First-principles data

rev-vdW-DF2 run on MgCl2·H2O [Pmn21] finished: unit-cell volume (Z = 2) = 186.0 Å³, volume per atom = 15.50 Å³
PET-OMat-S (machine-learned potential) run on Ni4Ti3 [I4/mmm] finished: unit-cell volume = 183.5 Å³, number of formula units Z = 2
optB86b-vdW run on NbPt [Pmma] finished: unit-cell volume (Z = 2) = 64.72 Å³
SevenNet-0 (machine-learned potential) run on La2AuHgSi2 [P-6m2] finished: unit-cell volume (Z = 1) = 147.3 Å³
PET-OMat-S (machine-learned potential) run on CsLaSi4 [C2221] finished: unit-cell volume (Z = 4) = 593.1 Å³
DFT (r2SCAN) run on CaPt5 [P6/mmm] finished: unit-cell volume (6 atoms) = 108.8 Å³, volume per atom = 18.14 Å³
SevenNet-l3i5 (machine-learned potential) run on wolframite-type zinc tungstate finished: unit-cell volume = 138.8 Å³, number of formula units Z = 2, volume per atom = 11.57 Å³
DFT (r2SCAN) run on HfLu2O4S [R-3m] finished: unit-cell volume (hexagonal axes, 24 atoms) = 325.9 Å³
DFT (r2SCAN) run on O5Sc2Sr2 [C2/m] finished: unit-cell volume = 251.8 Å³, number of formula units Z = 2, volume per atom = 13.99 Å³
hybrid DFT (HSE06) run on AgAu4Ba2Bi3 [P-4m2] finished: unit-cell volume = 278.2 Å³, number of atoms in the cell = 10
DFT-PBEsol run on GePdSm [Cmcm] finished: unit-cell volume (12 atoms) = 249.5 Å³
PBE0 run on Ca2N2Ni [I4/mmm] finished: unit-cell volume = 154.3 Å³, number of atoms in the cell = 10
DFT (r2SCAN) run on B4GaP4Sb [Imm2] finished: unit-cell volume = 288.2 Å³, number of atoms in the cell = 20, volume per atom = 14.41 Å³
DFT (r2SCAN) run on F5MgV [C2/c] finished: unit-cell volume = 341.6 Å³, number of atoms in the cell = 28, volume per atom = 12.20 Å³
DFT (r2SCAN) run on Cu2MgMnS4 [I-42m] finished: unit-cell volume (16 atoms) = 308.6 Å³, volume per atom = 19.29 Å³
PET-OMAD-S (machine-learned potential) run on Ba2N4ScV [P4mm] finished: unit-cell volume = 126.9 Å³, number of formula units Z = 1
r2SCAN+rVV10 run on TlScF6 [R-3] finished: unit-cell volume (hexagonal axes, Z = 3) = 343.0 Å³
MACE-MPA-0+D3(BJ) (machine-learned potential) run on TeBiCl [P3m1] finished: unit-cell volume (Z = 1) = 98.75 Å³
PET-OMat-S (machine-learned potential) run on NaCl [I4/mmm] finished: unit-cell volume (Z = 2) = 92.34 Å³
DFT (r2SCAN) run on CaCs2I6Sc [P-6m2] finished: unit-cell volume (Z = 2) = 885.4 Å³
r2SCAN+rVV10 run on GdKTe6Th [Amm2] finished: unit-cell volume = 644.6 Å³, number of atoms in the cell = 18, volume per atom = 35.81 Å³
r2SCAN+rVV10 run on NaRbS2Zn [C2/c] finished: unit-cell volume (Z = 4) = 498.4 Å³
DFT (r2SCAN) run on O4OsRh [Cmmm] finished: unit-cell volume (12 atoms) = 126.6 Å³, volume per atom = 10.55 Å³
HISS run on Cu3S2 [R32] finished: unit-cell volume (hexagonal axes) = 233.3 Å³, number of atoms in the cell = 15
r2SCAN+rVV10 run on Pd3Se [Cmcm] finished: unit-cell volume = 260.3 Å³, number of formula units Z = 4
DFT (r2SCAN) run on CaCl6NaSb [P312] finished: unit-cell volume = 251.1 Å³, number of atoms in the cell = 9, volume per atom = 27.90 Å³
r2SCAN+D3(BJ) run on Al2CdI8Zn [P1] finished: unit-cell volume = 467.9 Å³, number of atoms in the cell = 12
DFT (r2SCAN) run on hcp elemental silver finished: unit-cell volume (2 atoms) = 34.68 Å³, volume per atom = 17.34 Å³
HSEsol run on MoNb2W [Fm-3m] finished: unit-cell volume = 259.2 Å³, number of formula units Z = 4
HSE06+D3 run on Ag2CdSSe3Si [Cm] finished: unit-cell volume = 380.5 Å³, number of atoms in the cell = 16, volume per atom = 23.78 Å³
DFT (r2SCAN) run on LiPdSr2 [P4/mmm] finished: unit-cell volume (4 atoms) = 124.1 Å³
DFT (r2SCAN) run on Cu2TiW5 [P-4m2] finished: unit-cell volume = 118.9 Å³, number of atoms in the cell = 8, volume per atom = 14.86 Å³